When Cs2CrU2S6 (C2/m) is calculated with r²SCAN+rVV10, the E_form is -1.56 eV per atom.
When Sc3As (scandium arsenide) (#82) is calculated with r²SCAN, the free-carrier plasma frequency is 1.30 eV, the Fermi velocity vF (rms) is 1.33 ×10⁵ m/s, the ωp,min is 0.92 eV and the ħω_p (max) is 1.85 eV.
We ran r²SCAN+rVV10 on BiSiSe3 (R-3) (at 300 K) and found that its median free path ℓ of the phonons that carry heat is 60 nm, its median group speed of heat-conducting phonon modes is 1.8 km/s and its median τph (heat carriers) is 32 ps.
When Ge_As in iridium triarsenide (IrAs3) (#204) is calculated with r²SCAN with HSE06 band edges (remark: Its formation energy is below zero at every Fermi level, so either the crystal takes up this defect in bulk, or a competing phase that would limit it isn't listed), the E(0/1-) - E_VBM is 0.00 eV and the E_CBM - E(0/1-) is 0.75 eV.
We ran r²SCAN on Sc4RhAu2Zn (R-3m) and found that its mean atomic volume is 18.5 Å³ per atom.
When CaMgAg4Al2 (R-3m) is calculated with r²SCAN, the 450 nm reflectance is 52 %, the 550 nm reflectance is 68 %, the 633 nm reflectance is 76 % and the 650 nm reflectance is 77 %.
When AuGeTe (Pmn21) is calculated with LDA, the calculated E_gap is 0.00 eV.
We ran PBEsol on MnCo5P (manganese cobalt phosphide) (#123) and found that its mean density of states in a window of roughly ±0.2 eV centred on EF is 1.059 states/eV per atom, its spin polarization around the Fermi energy is 26.79 %, its maximum atom-resolved spin moment is 1.381 μ_B, its MAE per atom (> 0 for easy axis) is 0.030 meV atom⁻¹, its MAE per unit volume (positive for easy-axis anisotropy) is 0.465 MJ/m³ and its orbital contribution to the magnetic moment of the most magnetic element is 0.021 μ_B.
When Ca5TiN4F2 (Amm2) is calculated with r²SCAN, the dimensionless Fröhlich coupling strength for electrons is 1.67, the polaronic binding energy of a conduction electron is 109 meV, the electron polaron effective mass is 0.96 m0 and the mean LO phonon frequency ωLO is 64 meV.
When Al_Si in kyanite (Al2SiO5) (Wyckoff 2i, x = 0.31, y = 0.29, z = 0.67, growth conditions giving the defect its lowest formation energy) is calculated with r²SCAN with HSE06 band edges (remark: further charges may be stable), the E_form (EF at midgap) is -0.29 eV.
When KHf2SbSe6 (#162) is calculated with r²SCAN, the E_form is -1.28 eV per atom.
When GaTiV2O6 (R3) is calculated with r²SCAN+U, the n(Ga 4s) per atom summed over filled states is 0.5, the gallium 4s band centre (filled states only, valence band top at zero) is -8.40 eV, the n(Ga 4p) per atom summed over filled states is 0.7, the gallium 4p band centre (filled states only, valence band top at zero) is -6.59 eV, the n(Ti 3d) per atom summed over filled states is 2.0 and the titanium 3d band centre (filled states only, valence band top at zero) is -5.36 eV.
When intermetallic VFe4Sn (#216) is calculated with r²SCAN, the Re εr at 633 nm wavelength is -5.1 and the ε2 at 633 nm is 26.
When intermetallic V5Pd (#65) is calculated with r²SCAN, the mean atomic volume is 13.4 Å³ per atom.
We ran r²SCAN+U on ScCr(BO3)2 (R-3) and found that its minimum B–O interatomic distance is 1.38 Å, its minimum Cr–O interatomic distance is 2.00 Å and its minimum Sc–O interatomic distance is 2.13 Å.
When wurtzite-stannite Cu2HgGeS4 (#31) is calculated with HSE06 with spin–orbit coupling, the intrinsic thermopower at 900 K with a scattering rate proportional to the density of states is -651 μV/K.
We ran r²SCAN+rVV10 on PdPt3S8 (R-3m) (remark: without LO-TO splitting) and found that its maximum zone-center phonon frequency (no LO-TO splitting) is 354 cm⁻¹.
When Y4N2Te2S (#12) is calculated with r²SCAN, the ΔE_hull is 37 meV atom⁻¹, the E_coh is 5.65 eV per atom, the mass density is 5.31 g/cm³ and the formation energy with SOC is -1.920 eV per atom.
When KCaP3O9 (#188) is calculated with r²SCAN shifted to the HSE06 gap, the no(589 nm) is 1.52 and the index of refraction along c at a wavelength of 589 nm is 1.55.
When electrons as charge carriers in PbFCl-type NdSeF is calculated with r²SCAN with spin–orbit coupling, the largest ratio of power factor to scattering time at room temperature is 3.2 ×10¹⁰ W/(m K² s), the largest ratio of power factor to scattering time at 600 K is 8.9 ×10¹⁰ W/(m K² s) and the largest ratio of power factor to scattering time at 900 K is 16 ×10¹⁰ W/(m K² s).
When PtC2N2H8Cl2 (#2) is calculated with r²SCAN+rVV10, the effective mass of electrons at an angle of 23° to [10−1] is 1.3 m0, the effective mass of electrons at an angle of 14° to [1−11] is 5.2 m0 and the electron effective mass at 3° from the b axis is 7.5 m0.
We ran r²SCAN+rVV10 on Mg3Te2Se (#9) (300 K) and found that its median free path ℓ of the phonons that carry heat is 120 nm, its median group speed of heat-conducting phonon modes is 2.1 km/s and its median τph (heat carriers) is 56 ps.
We ran r²SCAN+U+rVV10 on SrFe2I8 (strontium iron iodide) (#12) and found that its calculated minimum direct energy gap is 1.44 eV and its calculated E_gap with SO coupling is 1.29 eV.
When intermetallic PrAu3Al7 (#167) is calculated with r²SCAN, the 450 nm reflectance is 56 %, the 550 nm reflectance is 59 %, the 633 nm reflectance is 59 % and the 650 nm reflectance is 59 %.
When Ni2CoSe2 (nickel cobalt selenide) (#72) is calculated with HSE06, the maximum absolute local magnetic moment on Co (atomic-sphere integration) is 1.76 μ_B and the maximum absolute local magnetic moment on Ni (atomic-sphere integration) is 0.99 μ_B.
We ran r²SCAN on intermetallic Y6Pd2Ga (#71) and found that its unscreened Drude plasma energy is 1.60 eV, its minimum Drude plasma frequency over polarization directions is 1.43 eV, its lowest plasmon energy is 12.25 eV, its localised surface plasmon Q factor (−ε1/ε2) for 633 nm light is 0.19, its solar absorptance of an opaque sample is 43 % and its T_vis of a 10 nm film is 28 %.
When Ge2RuNbO6 (#146) is calculated with HSE06 (remark: doubtful: it includes the strain energy of another functional's geometry), the E_form is -1.62 eV per atom.
We ran r²SCAN+rVV10 on BaMn2Sb2 (barium manganese antimonide) (#139) (300 K) and found that its cubic anharmonic force as a percentage of the harmonic force at classical thermal displacements is 22, its percentage contribution of four-phonon processes to the scattering of heat-carrying phonons is 14 and its coherence contribution to lattice thermal conductivity in percent is 2.
We ran PBEsol with spin–orbit coupling on Sc4GeTe3 (Cmmm) and found that its temperature coefficient of resistivity at room temperature is 0.36 % per K, its resistivity ρ at T = 77 K is 4.9 micro-ohm cm, its ρ_wire (8 nm, 300 K, best of three axes) is 47 micro-ohm cm, its 300 K current-weighted mean free path of conduction electrons is 6.6 nm, its Drude relaxation time at room temperature is 13 fs and its electronic thermal conductivity LσT at room temperature (Wiedemann–Franz) is 23 W/(m K).
We ran r²SCAN on the NiGe–GaN(0001) interface and found that its interfacial energy is 1.71 J/m².
When Ra2NpO2(PO4)2 (#12) is calculated with r²SCAN, the electron effective mass mn* (density of states) is 14 m0, the NC (300 K) is 1.3e+21 per cm³, the energy offset of the next same-spin conduction band is 0.00 eV, the energy distance to the bottom of the conduction band of opposite spin is 0.28 eV, the hole DOS mass mdh is 26 m0 and the effective density of states in the valence band at room temperature is 3.3e+21 per cm³.
When Y4N2Po3 (#12) is calculated with HSE06, the calculated minimum direct energy gap is 1.22 eV and the calculated E_gap with SO coupling is 0.24 eV.